Computed values

FeCoRh4Ga2 [P4/mmm] by r2SCAN meta-GGA => bulk modulus 219 GPa
Zr2MoB6 [P6/mmm] by r2SCAN meta-GGA => bulk modulus 260 GPa
Ni6Zn2C [P4/mmm] by r2SCAN meta-GGA => bulk modulus 201 GPa
Rb2MgSiS4 [I-42m] by PET-OMAD-S (machine-learned potential) => bulk modulus 28 GPa
Zr2Pd9Cu [P4/mmm] by r2SCAN meta-GGA => bulk modulus 177 GPa
La4Co2Sn5 [C2/m] by r2SCAN meta-GGA => bulk modulus 61 GPa
Ca2NiPt4Ga3 [P-4m2] by r2SCAN meta-GGA => bulk modulus 123 GPa
Ca3Zr2NbN6 [C2/m] by r2SCAN meta-GGA => bulk modulus 185 GPa
Y2HfTiZn12 [P-6m2] by MACE-MPA-0 (machine-learned potential) => bulk modulus 72 GPa
CaMg3O4 [Pm-3m] by r2SCAN+rVV10 => bulk modulus 150 GPa
Gd(OH)2Cl [P21/m] by r2SCAN meta-GGA => bulk modulus 55 GPa
Pb2OClF [Cmme] by r2SCAN meta-GGA => bulk modulus 39 GPa
RhCu6Pt [P-6m2] by DFT (PBEsol) => bulk modulus 195 GPa
Ba2NiIrGa6 [R-3m] by r2SCAN meta-GGA => bulk modulus 78 GPa
Sc2Ti3Zn2 [R3m] by r2SCAN meta-GGA => bulk modulus 90 GPa
Mn4Al3 [C2/m] by r2SCAN meta-GGA => bulk modulus 75 GPa
ZrCoAu [Cmcm] by r2SCAN meta-GGA => bulk modulus 151 GPa
MgScVS4 [Imma] by r2SCAN meta-GGA => bulk modulus 79 GPa
YTe3 (yttrium tritelluride) [I41/amd] by r2SCAN+rVV10 => bulk modulus 45 GPa
Mg3Mo2Al18 [Fd-3m] by r2SCAN meta-GGA => bulk modulus 98 GPa
NiPdSi [P-62m] by r2SCAN meta-GGA => bulk modulus 205 GPa
LiCa2Ge3 [Pnnm] by r2SCAN meta-GGA => bulk modulus 48 GPa
Cu2GeO3 [Cc] by MACE-MPA-0 (machine-learned potential) => bulk modulus 66 GPa
Ca2Zn7F18 [P-1] by r2SCAN meta-GGA => bulk modulus 66 GPa